r2SCAN predicts that Ge4 Li12 Na3 O16 Rb1 (I4/m) has a density of 3.31 g/cm³, an energy above competing phases of -7 meV/atom and a cohesive energy of 4.42 eV/atom.
r2SCAN predicts that ScNbNi2Pb2 (R3m) has a density of 9.73 g/cm³, an energy above competing phases of -13 meV/atom and a cohesive energy of 4.55 eV/atom.
r2SCAN+rVV10 gives AgPtTe4 (C2/m) a density of 8.78 g/cm³.
r2SCAN+rVV10 predicts that ZrSn2F8 (P-1) has a density of 4.65 g/cm³, an energy above competing phases of 40 meV/atom and a cohesive energy of 4.97 eV/atom.
r2SCAN predicts that MgAs2O5 (P21/c) has a density of 3.68 g/cm³, an energy above competing phases of 11 meV/atom and a cohesive energy of 4.50 eV/atom.
r2SCAN+rVV10 gives ScGe3 (Cmcm) a density of 5.97 g/cm³, an energy above competing phases of 42 meV/atom, a cohesive energy of 4.52 eV/atom and a states at Fermi level of 0.31 per eV per atom.
r2SCAN gives Al1 C1 Hf1 (Pmma) a density of 8.83 g/cm³, an energy above competing phases of 48 meV/atom, a cohesive energy of 6.55 eV/atom and a states at Fermi level of 0.23 per eV per atom.
r2SCAN predicts that Hg2 Mg1 Te5 Zn2 (Imm2) has a density of 6.146 g/cm³, a mean distance to the nearest neighbour of 2.725 Å, a lattice constant a of 4.487 Å, a lattice constant b of 4.496 Å, a lattice constant c of 31.99 Å and a mean distance from the Zn site to its 4 nearest neighbours of 2.675 Å.